Simulation summary

triclinic Sc₂ZrO₅ (P-1), start: r²SCAN by G0W0@r2SCAN => min. Eg^dir (G0W0, r2SCAN start) 6.09 eV, Eg,dir − Eg (G0W0 on r2SCAN) 0.03 eV
tetragonal MgGa₂Te₄ (I-42m) by r2SCAN => density ρ 4.94 g cm⁻³, energy relative to competing phases 20 meV per atom, cohesive energy Ec 2.93 eV atom⁻¹
CuGaSSe (Cc) by PBEsol (remark: doubtful) => shortest Ga–neighbor distance in the first coordination shell 2.307 angstrom
Pt2Al3 (P-3m1), +1% uniaxial strain along [0001] by PBEsol => average transverse strain -0.265 %
tetragonal CeRuSi₃ (I4mm) by r2SCAN => density ρ 6.18 g cm⁻³, energy relative to competing phases -6 meV per atom, cohesive energy Ec 5.59 eV atom⁻¹, total DOS at the Fermi energy 0.77 per eV per atom
WTeO5 (P21) by HSE06 => theoretical smallest direct gap 4.28 eV
rhombohedral GeSi₉ (R3m), P_Si center (site 4 of 9), 1 in 27 by PET-OMAD-S (machine-learned potential) => ΔE_sub 0.2 eV
InGaTe₂, two-dimensional structure, two layers, parallel, Te over a hollow by r2SCAN+D3(BJ) => interlayer binding energy of the bilayer 0.235 J m⁻²
rhombohedral ScZrMoAl₃ (R-3m) by PBEsol => ω_log 19.1 meV, defect-free London length λL 81 nm, intrinsic coherence length ξ0 2484 nm, λ⟨ω²⟩ 169 meV²
monoclinic CsLi₂AgPo₂ (C2/m) by r2SCAN+rVV10 => rigidity modulus 9.8 GPa, elastic modulus (E) 25.4 GPa
orthorhombic ScCrAl (Imma) by PBE => highest magnetic moment on any atom 2.36 μ_B, magnetisation μ0M 0.00 T, absolute spin polarisation at the Fermi level 0.0 %, energy gain of the FM state over the most stable alternative spin configuration -130 meV per magnetic atom
tetragonal CaTiN₂ (P4/nmm) by a calculation of effective masses (r2SCAN on HSE06's structure, without spin-orbit coupling) => average hole effective mass (r2SCAN) 0.59 m_0, electron effective mass for density of states calculations 1.12 m_0, minimum directional electron effective mass 0.23 m_0, interband spacing to the next-higher band at the electron band edge 1.72 eV, m*_DOS,h 1.26 m_0, minimum eigenvalue of the hole effective-mass tensor 0.44 m_0
Cd2SeTe (P3m1), As substituting for Te, 1 in 9 by PBE (remark: doubtful: it includes the strain energy of another functional's geometry) => ΔE_sub 1.6 eV
tetragonal HfZn₃Ga₂ (P4/mmm) by r2SCAN => net magnetic moment μ 0.0 μB/atom
tetragonal In₂AlAs₂Sb (I-4m2) by PBEsol => minimum optical phonon frequency ω_min at the Γ point (imaginary modes negative) 38.30 cm^-1
rhombohedral CaIrF₆ (R-3) by r2SCAN (remark: the magnetic order is undecided) => highest magnetic moment on any atom 0.52 μ_B, magnetisation μ0M 0.10 T, energy gain of the FM state over the most stable alternative spin configuration 0.0 meV per magnetic atom